First-principles data

HSE06 run on K2WSe4 [Pnma] finished: computed minimum vertical gap between the valence and conduction bands = 1.81 eV, bandgap calculated with spin–orbit coupling (SOC) = 1.79 eV, computed min. direct gap (incl. SOC) = 1.79 eV
r2SCAN+rVV10 with HSE06 band edges run on R3̄m PtCoO₂(011̄2) on top of R3̄m NaInSe₂(101̄4) (remark: this method failed a lab check: a barrier's change between two metals on one substrate) finished: φBn = 0.392 eV, φBp = 1.39 eV
r2SCAN run on rhombohedral SrLa₂Pt [R3̄m] finished: abs(m_spin) on Sr (SOC) = 0.16 μ_B, spin contribution to the total magnetic moment with SOC = 0.43 μB per formula unit
SOGGA11 run on Rh4CuAl5 [P4/mmm], +2.4% biaxial strain in the (001) plane finished: V/N = 13.9 Å³ per atom
r2SCAN run on monoclinic Rb₂Ca₂UO₆ [C2/m] finished: Ca quadrupolar coupling constant CQ (absolute value) = 3.39 MHz, max. NQR freq. (Ca) = 0.726 MHz, principal component of the electric field gradient at the uranium site = 44.1 ×10²¹ V/m², EFG asymmetry parameter η at the U site = 0.24
r2SCAN run on triclinic Al₂₃B₅₀ [P1̄] finished: DOS(EF) = 0.090 per eV per atom
r2SCAN run on monoclinic Hf₂Pd₃Au₄ [C2/m] finished: V/N = 16.9 Å³ per atom
r2SCAN+rVV10 with HSE06 band edges run on monoclinic MgBe₂Te₃ [Cc], Mgᵢ finished: unpaired electron number in the q = +2 state = 0.00, unpaired electron number in the q = +1 state = 1, unpaired electron number in the q = 0 state = 0.00